Calculated properties

At the DFT-PBE level, Ca3GeAs [Pm-3m, No. 221] shows a bulk modulus B0 of 32 GPa.
At the DFT-PBEsol level, ZrVSi2 [P4/mmm, No. 123] shows a bulk modulus B0 of 126 GPa.
According to DFT-r2SCAN, MgZn3O4 [P3m1] (+1.6% biaxial strain in the (0001) plane) has a hole effective mass (harmonic mean over directions) of 0.754 mₑ, an elastic strain energy of 4.039 meV per atom and a mean biaxial stress (tension positive) of 3.273 GPa.
According to r2SCAN+U, NiPdF4 [I41md, No. 109] has a magnetic moment per atom of 0.00 Bohr magnetons per atom.
At the DFT-r2SCAN level, LiRhTiO4 [Ima2, No. 46] (ISPIN = 1) shows a volume of 10.5 Å^3/atom.
At the r2SCAN+rVV10 level, Tl2TeO3 [P21/c] shows a dn_avg/dP of 71.39 10⁻³ per GPa, a max. stress optical coefficient (SOC) of 69.92 per TPa, a maximum M2 (longitudinal acoustic mode) of 244 10⁻¹⁵ s³/kg and a highest value of the Brillouin figure n⁷p²/(ρv) of 1334.9 10⁻⁹ m² s/kg.
According to DFT-r2SCAN, TmRh6As4 [P-6m2] has a theoretical density of 10.62 g/cm3, a formation energy ΔEcp relative to the most competing phases of 8 meV per atom and a density of states at the Fermi level of 0.48 per eV per atom.
According to r2SCAN with spin-orbit coupling, Li2HgI4 [I-4, No. 82] has an energy gap from the r2SCAN meta-GGA with spin-orbit interaction of 2.25 eV.
At the EAM (force field) level, B2 CoAl [Pm-3m, No. 221] (at a pressure of 6 GPa) (remark: without LO-TO splitting) shows a maximum zone-center phonon frequency (no LO-TO splitting) of 404 cm-1.
At the PBEsol+DMFT at 600 K with a fixed double counting, paramagnetic level, VMnP [Pnma, No. 62] (double counting: fixed, kelvin: 600) shows an energy gap from paramagnetic DMFT of 0.0 eV, a correlation-induced mass enhancement calculated with DMFT of 2.6, a DMFT-calculated electronic heat capacity coefficient per f.u. of 34.2 mJ/(mol K²), a largest long-time local moment (z component, paramagnetic DMFT) of 1.2 μB and a highest DMFT-calculated instantaneous local moment along the quantization axis of 2.23 μB.
According to PET-OMAD-S (machine-learned potential), YAlN2 [P3m1] has a softest optical mode frequency at q = 0 (negative if unstable) of 157.5 cm-1, a direction-averaged lattice contribution to the thermal conductivity at 300 K of 17.46 W m⁻¹ K⁻¹, a lattice thermal conductivity perpendicular to the c axis at 300 K of 19.10 W m⁻¹ K⁻¹, a c-axis κ_lat at 300 K of 14.19 W m⁻¹ K⁻¹ and a directionally averaged lattice thermal conductivity at 300 K without isotope scattering of 17.47 W m⁻¹ K⁻¹.
According to DFT-r2SCAN, NaYTiO4 [P-421m] has a STH binding energy of 0.83 eV and a single-particle level of the hole polaron measured from the VBM of 2.04 eV.
At the vdW-DF level, antifluorite Li2Te (uniaxially strained by +1.2% along [111]) shows a hole effective mass (harmonic mean over directions) of 0.537 mₑ, an elastic strain energy of 0.777 meV per atom and a uniaxial tensile stress (negative in compression) of 0.527 GPa.
At the DFT-r2SCAN level, RaSiO3 [Cmc21, No. 36] shows a theoretical density of 5.90 g/cm3, a formation energy ΔEcp relative to the most competing phases of -7 meV per atom and a cohesive energy of 6.10 eV/atom.
At the r2SCAN+rVV10 level, Na3YBr6 [P21/c, No. 14] shows a theoretical density of 3.69 g/cm3, a formation energy ΔEcp relative to the most competing phases of 7 meV per atom and a cohesive energy of 3.59 eV/atom.
Experimentally, unstrained ZnS (sphalerite, F-43m) has a band gap of 3.6 eV. At the PBE+SOC level, ZnS [F-43m, No. 216] (constrained to the ZnSe lattice) shows a computed direct gap Eg,dir of 1.372 eV.
When ZnTe (F-43m) is measured, the band gap is 2.26 eV (bulk). According to DFT-HSE06, ZnTe [F-43m] has a computed band-gap energy of 2.32 eV.
At the DFT-r2SCAN level, ScTiN2 [R-3m, No. 166] shows a volume of 10.3 Å^3/atom.
At the r2SCAN+rVV10 level, Tl2SeO3 [C2/m, No. 12] shows a computed direct gap Eg^dir of 3.05 eV.
According to DFT-r2SCAN, Sc3CdN [Pm-3m] has a theoretical density of 4.91 g/cm3, a cohesive energy of 4.71 eV/atom and a density of states at the Fermi level of 0.16 per eV per atom.
According to DFT-r2SCAN, Gd2GeWO8 [I-4, No. 82] has a theoretical density of 7.83 g/cm3 and a cohesive energy of 6.47 eV/atom.
At the DFT-r2SCAN level, Heusler Ru2MnGa shows a magnetic moment per atom of 0.00 Bohr magnetons per atom.
At the DFT-r2SCAN level, Ga2Al3SiSb4 [C2, No. 5] shows a theoretical density of 4.40 g/cm3, a formation energy ΔEcp relative to the most competing phases of 76 meV per atom, a cohesive energy of 3.26 eV/atom and a density of states at the Fermi level of 0.30 per eV per atom.
According to HSE06 defect energies in mass-action equilibrium, CuGaO2, doped with 10^20.6 cm⁻³ Mg, grown at 400 °C with anion share 0.5 and copper share 1 has a log₁₀(p/cm⁻³) of 18.77 and a common logarithm of the compensating charge per cubic centimetre of 12.31.
At the SevenNet-l3i5 (machine-learned potential) level, HfNbC2 [P-3m1] shows a formation enthalpy of -0.37 eV/atom.
According to DFT-r2SCAN, ThOBr2 [P63/mmc, No. 194] has a low-frequency dielectric constant of 12.2.
At the DFT-r2SCAN level, In2GaAlP4 [I-42m] shows a r2SCAN-calculated ε_inf of 8.94.
Measurements on Ge0.5Si0.5 (alloy, amorphous) find an optical gap of 1.43 eV (film, hydrogenated a-Si,Ge:H, about 50 at.% Ge, magnetron sputtered, Tauc plot). According to DFT-r2SCAN, ordered Ge0.5Si0.5 [P-6m2, No. 187] has a computed band-gap energy of 0.56 eV.
As measured, CaZnSiO4·H2O (Cc) has a density of 3.33 g/cm³ (clinohedrite, measured specific gravity). According to r2SCAN+rVV10, clinohedrite (CaZnSiO4·H2O) has a theoretical density of 3.39 g/cm3, a formation energy ΔEcp relative to the most competing phases of -9 meV per atom and a cohesive energy of 5.09 eV/atom.
According to DFT-r2SCAN, PaSc [I41/amd] (no spin) has a volume of 24.1 Å^3/atom.
At the DFT-r2SCAN level, GdNi3Be2 [P6/mmm] shows a bulk modulus B0 of 142 GPa.
According to vdW-DF-cx, TiS3 [P21/m, No. 11] has a magnetic moment per atom of 0.00 Bohr magnetons per atom.